At the optPBE-vdW level, ScMnRh₂ (P4/mmm) shows a conventional cell volume (4 atoms) of 61.67 Å³ and a volume per atom of 15.42 Å³.
At the DFT-r2SCAN level, Ta₄GaZnC₂ (P6̄m2) shows a cell volume V (Z = 1) of 113.8 Å³.